Simulation summary

With HSE06, we obtain for CsGeO₆I (#149) (lattice parameters set to RbGeO₆I values) a computed band gap of 4.62 eV. With r2SCAN+rVV10, we obtain for PtGeS (#29) a computed band gap of 1.08 eV. With HSE06, we obtain for C8H18N2S (P-1) a computed band gap of 3.89 eV. Calculations on In₂Ga₃P₃S₃ (#25) with SCAN+rVV10 yield a computed band gap of 1.46 eV. Calculations on AgNiCo₄S₈ (#216) with r2SCAN yield a computed band gap of 0.00 eV. With HSE06, we obtain for Sr₂CdSb₂ (#36) (+1% [001] uniaxial strain, lateral dimensions fixed) a computed band gap of 1.26 eV. With HSE06, we obtain for C₈H₃₀N₄O₂₄Sc₂ (#2) a computed band gap of 5.22 eV. Calculations on RuIrSb5Te (C2/m) with HSE06 yield a computed band gap of 0.22 eV. With r2SCAN, we obtain for Cu₁₅CdGa₄ (#123) a computed band gap of 0.00 eV. With HSEsol+SOC, we obtain for Ti₂PdNi₃Al₂ (#115) a computed band gap of 0.00 eV. Calculations on AgLiWO₄ (#5) (C2-ordered) with HSE06 yield a computed band gap of 1.10 eV. With GW (G0W0@r2SCAN), we obtain for CoSb2-type iridium dinitride a computed band gap of 0.92 eV.